- NaPu2F9 (space group Cc, no. 9): r2SCAN+U electric field gradient V_zz at Na 0.67 ×10²¹ V/m², sodium electric field gradient (EFG) asymmetry parameter 0.62, abs(C_Q) for Na 1.68 MHz, highest nuclear quadrupole resonance frequency of sodium 0.891 MHz